LiAgMn2Cl6 (R3, rhombohedral) / r2SCAN+U / average electron effective mass 0.48 mₑ
CdSn2S3 (Cmmm, orthorhombic) / r2SCAN+rVV10 / density of states N(E) averaged over approximately EF ± 0.4 eV 0.119 states/eV per atom / energy relative to the I4/mmm ordering 12.88 meV atom⁻¹
TlTaOI4 (C2, monoclinic) / r2SCAN+rVV10 / convex hull distance ΔE_hull 0.0 meV atom⁻¹ / cohesive energy 3.88 eV atom⁻¹ / density 6.75 g/cm3 / formation energy per atom including spin-orbit coupling -1.080 eV atom⁻¹
CrMn2GeC (Cmcm, orthorhombic), double counting: fixed, bands: r2scan, kelvin: 600 / r2SCAN+DMFT at 600 K with a fixed double counting / DMFT magnetic-ion character of the band-edge states (lesser of the two edge values, 0 if there is no gap or a broad band defines it) 0.00 %
non-crystalline InGaZnO (atomic ratio In:Ga:Zn:O = 14.3:14.3:14.3:57.1), Te_Ga center, mean over sites / r2SCAN meta-GGA (remark: the same calculation in HSE06 failed its lab check; a learned potential made the glass) / transition level ε(2+/3+) measured from the VBM 0.89 eV / transition level ε(+/2+) measured from the VBM 0.25 eV / transition level ε(+/3+) measured from the VBM 0.57 eV
Cu2MnCr3Se8 (R-3m, rhombohedral) / r2SCAN meta-GGA / electric field gradient Vzz at Cu 0.16 ×10²¹ V/m² / asymmetry parameter of the electric field gradient at Cu 0.00 / magnitude of e²qQ/h at the Cu site 0.834 MHz / highest NQR transition frequency for Cu 0.417 MHz / electric field gradient Vzz at Mn -0.45 ×10²¹ V/m² / asymmetry parameter of the electric field gradient at Mn 0.00
BaSr2TiO5 (Immm, orthorhombic) / r2SCAN meta-GGA / per-axis rms displacement of Ba atoms from equilibrium at 0 K 0.040 Å / per-axis rms displacement of Sr atoms from equilibrium at 0 K 0.037 Å / per-axis rms displacement of Ti atoms from equilibrium at 0 K 0.039 Å / per-axis rms displacement of O atoms from equilibrium at 0 K 0.060 Å
Y2FeIrGa4 (Amm2, orthorhombic) / r2SCAN meta-GGA / worst-axis ρ0λ 49.0 ×10⁻¹⁶ Ω m²
CaAu2Zn2 (I4/mmm, tetragonal) / r2SCAN meta-GGA / number of electrons in occupied 5d states per Au atom 9.8 / EF-referenced center of mass of the occupied Au 5d partial DOS -4.99 eV / number of electrons in occupied 3d states per Zn atom 10 / EF-referenced center of mass of the occupied Zn 3d partial DOS -7.61 eV
SrNb2Ir2 (I4/mmm) / r2SCAN meta-GGA / electric field gradient Vzz at Sr 3.81 ×10²¹ V/m² / asymmetry parameter of the electric field gradient at Sr 0.00 / magnitude of e²qQ/h at the Sr site 28.1 MHz / highest NQR transition frequency for Sr 4.69 MHz / electric field gradient Vzz at Nb 11.4 ×10²¹ V/m² / asymmetry parameter of the electric field gradient at Nb 0.00
Pb3Sn2O7 (R-3c) / SCAN0 / calculated smallest direct gap 4.282 eV
Ru2Si/BAs(001) Schottky contact / r2SCAN meta-GGA / energy per unit interface area 1.14 J m-2
MgO (magnesium oxide) (P63/m, hexagonal) / GW (G0W0@HSE06) / calculated smallest direct gap 6.252 eV; vs experimental value: MgO (Fm-3m): band gap = 7.7 eV (approximate)
Ti(10-11) contact to monolayer WSe2 / r2SCAN+rVV10 / unrelaxed W_sep 1.741 J m-2 / vertical separation dz at the interface 2.061 Å / WF of the contact 4.129 eV / ΔE_vac on adding the sheet 0.106 eV
Sm2O2(CN2) (P-3m1, trigonal), Sm_i center / r2SCAN with HSE06 band edges (remark: further charges may be stable) / unpaired electron count excluding 4f shells at charge +3 0.00 / unpaired electron count excluding 4f shells at charge +2 1 / unpaired electron count excluding 4f shells at charge +1 0.00 / unpaired electron count excluding 4f shells at charge 0 1 / unpaired electron count excluding 4f shells at charge -1 0.00 / unpaired electron count excluding 4f shells at charge -3 0.00
BaSrHg2Pb2 (P3m1, trigonal) / r2SCAN meta-GGA / E_form -0.62 eV atom⁻¹
Cs3Ge2Br5Cl2 (I4/mmm, tetragonal) / r2SCAN+rVV10 / convex hull distance ΔE_hull 24 meV atom⁻¹ / cohesive energy 3.16 eV atom⁻¹ / density 4.02 g/cm3
CsSnTe2 (I4/mcm, tetragonal) / r2SCAN+rVV10 / calculated energy band gap 0.00 eV
SnI2 (tin(II) iodide) (P63mc, hexagonal) / r2SCAN+rVV10 / dNN(Sn–I) 3.18 Å
non-crystalline SiN (atomic ratio Si:N = 58:42, density 2.301 g/cm³) / r2SCAN+rVV10 (remark: a learned potential made the glass) / modulus of elasticity 144.267 GPa / CN_avg 3.488 / average bond length d_avg 1.946 Å / formation energy -0.621 eV atom⁻¹ / pressure -6.415 GPa
LiCdSb (P63/mmc, hexagonal) / r2SCAN meta-GGA / density 5.39 g/cm3 / cohesive energy 2.03 eV atom⁻¹ / D(EF) 0.041 per eV per atom
Rb3KAu2As2 (Pm, monoclinic) / r2SCAN+rVV10 / calculated spin-orbit-corrected direct band-gap energy 1.11 eV
TiNiGe (P-62m, hexagonal) / r2SCAN meta-GGA / V/N 13.7 Å³ per atom
antifluorite Rh2P(111)/hexagonal NiAs(10-11) interface / r2SCAN+rVV10 / ideal work of separation 2.71 J m-2 / smallest cross-interface atomic separation 2.20 Å / interfacial contact potential 0.02 eV
C12H12CoN10O2 (P21/c, monoclinic) / r2SCAN+rVV10 / V/N 9.6 Å³ per atom
ScCo2Sn (Fm-3m, cubic), double counting: fixed, bands: pbesol, kelvin: 600 / PBEsol+DMFT at 600 K with a fixed double counting, paramagnetic / energy gap from paramagnetic DMFT 0.0 eV / effective mass enhancement from dynamical mean-field theory 2.13 / electronic specific heat coefficient γ per formula unit from dynamical mean-field theory 39.5 mJ/(mol K²) / largest long-lived local moment along one axis in paramagnetic DMFT 0.52 μ_B / largest DMFT instantaneous local moment m_inst along the spin quantisation axis 1.44 μ_B
WMo2Te6 (P-6m2, hexagonal) / r2SCAN+rVV10 / E(VB) − E(VB−1) 0.13 eV
BC8 silicon, -0.8% biaxial strain in the (001) plane / HSE06 hybrid DFT / strain energy Es 1.654 meV atom⁻¹ / mean in-plane normal stress in the tension-positive convention -1.815 GPa
NiAs-type scandium monotelluride, -2% biaxial strain in the (11-20) plane / r2SCAN meta-GGA / V/N 25.2 Å³ per atom
Pb5ZnSe6 (C2/m, monoclinic) / PET-MAD-S 1.6 (machine-learned potential) / V/N 27.9 Å³ per atom
Ni2IrZn3 (P-3m1, trigonal) / r2SCAN meta-GGA / elastic constant C11 314 GPa / elastic constant C12 135 GPa / elastic constant C13 113 GPa / elastic constant C33 346 GPa / elastic constant C44 59.3 GPa / elastic constant C14 36.6 GPa
YMnSi (Pnma) / GGA-PBEsol / a-axis resistivity at 300 K 220 uOhm cm / b-axis resistivity at 300 K 160 uOhm cm / resistivity parallel to c at 300 K 140 uOhm cm